{"compound": "Cl6 Hg3 Pu1 S2", "space_group": "C2/m", "method": "r2SCAN+rVV10", "effective density of states in the valence band at 300 K [per cm³]": 5.1e+19, "splitting between the top valence band and the next same-spin band [eV]": 0.04, "energy spacing ΔE between the α- and β-spin valence-band tops [eV]": 0.29}
{"compound": "Ni1 O6 Se1 Zn2", "space_group": "C2/c", "method": "r2SCAN+U", "effective density of states in the valence band at 300 K [per cm³]": 1e+20, "splitting between the top valence band and the next same-spin band [eV]": 0.00, "energy spacing ΔE between the α- and β-spin valence-band tops [eV]": 0.57}
{"compound": "In2 O7 V2", "space_group": "Fd-3m", "method": "r2SCAN+U", "effective density of states in the valence band at 300 K [per cm³]": 4.5e+20, "splitting between the top valence band and the next same-spin band [eV]": 0.00, "energy spacing ΔE between the α- and β-spin valence-band tops [eV]": 1.06}
{"compound": "Cl8 K1 Np1 Sn2", "space_group": "P-1", "method": "r2SCAN+rVV10", "effective density of states in the valence band at 300 K [per cm³]": 1.1e+21, "splitting between the top valence band and the next same-spin band [eV]": 0.08, "energy spacing ΔE between the α- and β-spin valence-band tops [eV]": 1.43}
{"compound": "NiGeTaO6", "space_group": "P42nm", "method": "r2SCAN+U", "effective density of states in the valence band at 300 K [per cm³]": 1.7e+20, "splitting between the top valence band and the next same-spin band [eV]": 0.13, "energy spacing ΔE between the α- and β-spin valence-band tops [eV]": 0.04}